Computed values

Compound & Symmetry & Method & Remark & Energy of mixing ΔE_mix (reference states: Li2O and Na2O, both in space group Fm-3m) [meV atom⁻¹] \\
\hline
Na3LiO2 & Pn-3m, no. 224 & PET-OMAD-S (machine-learned potential) & doubtful: the cell and its end members may not have kept one structure & 95.53 \\